ZnHg3Te4 (P-43m)
functional: r²SCAN
conventional cell volume: 269.0 Å³
number of formula units Z: 1

Sb2S3 (P21)
functional: r²SCAN+rVV10
conventional cell volume: 275.2 Å³
number of formula units Z: 2
volume per atom: 27.52 Å³

LiSbO2 (P4mm)
functional: DFT-LDA
conventional cell volume: 55.39 Å³
number of atoms in the cell: 4

V2F5 (C2/c)
functional: r²SCAN+rVV10
conventional cell volume (Z = 4): 329.6 Å³
volume per atom: 11.77 Å³

InGaSe2 (P3m1)
functional: PBE+D3(BJ)
conventional cell volume: 214.2 Å³
number of formula units Z: 2

Zr5Nb3Pd2 (Amm2)
functional: vdW-DF3-opt2
conventional cell volume (Z = 2): 386.9 Å³
volume per atom: 19.35 Å³

Li2CdGeS4 (Fmm2)
functional: r²SCAN
conventional cell volume (32 atoms): 676.2 Å³

Zn3SSeTe (Imm2)
functional: PET-OMat-S (machine-learned potential)
conventional cell volume (Z = 2): 291.7 Å³